Simulation summary

- BaSrPt2 [Pmmn]: r²SCAN+rVV10 calculated density 9.30 g cm⁻³, cohesive energy (E_coh) 4.91 eV per atom, density of states at the Fermi level 0.134 per eV per atom
- SrLi [Pm-3m]: r2SCAN electrical resistivity at 300 K 12 μΩ·cm